Within MACE-MPA-0 (machine-learned potential), barium aluminum niobate (space group Fm-3m) (under uniaxial strain of +1% in the [111] direction) is found to have an E(ε) − E(0) of 1.153 meV per atom and a tension-positive uniaxial stress of 2.816 GPa.

infinite-layer LaNiO2 (+2.4% [001] uniaxial strain, lateral dimensions fixed) was studied in optPBE-vdW (remark: doubtful), where its E(ε) − E(0) equals 5.270 meV per atom and its tension-positive uniaxial stress equals 5.488 GPa.

HfZr2TiO8 (space group Pm) (under biaxial strain of +3% in the (001) plane) was studied in r2SCAN meta-GGA, where its E(ε) − E(0) equals 10.89 meV per atom and its avg. in-plane stress (+ = tension) equals 2.926 GPa.

Within DFT (PBEsol), ordered In0.5Al0.5N (space group P3m1) (+1.5% [0001] uniaxial strain, lateral dimensions fixed) is found to have an E(ε) − E(0) of 2.588 meV per atom and a tension-positive uniaxial stress of 4.616 GPa.

Cu2ZnSiSSe3 (space group Cm) (under biaxial strain of +0.8% in the (001) plane) was studied in PET-OMat-S+D3(BJ) (machine-learned potential), where its E(ε) − E(0) equals 0.706 meV per atom and its avg. in-plane stress (+ = tension) equals 0.679 GPa.

HfFeBC (space group P4/nmm) (+1.5% biaxial strain in the (001) plane) was studied in PET-OMat-S (machine-learned potential) (remark: not the ground state), where its E(ε) − E(0) equals 6.996 meV per atom and its avg. in-plane stress (+ = tension) equals 6.798 GPa.

Within r2SCAN meta-GGA, AgAuZnSiS4 (space group I-4) (ε_biax = +2% in the (001) plane, all other strains zero) is found to have an E(ε) − E(0) of 7.143 meV per atom and an avg. in-plane stress (+ = tension) of 2.756 GPa.

zincblende magnesium selenide (ε_biax = +1.6% in the (001) plane, all other strains zero) was studied in r2SCAN meta-GGA, where its E(ε) − E(0) equals 4.283 meV per atom and its avg. in-plane stress (+ = tension) equals 1.620 GPa.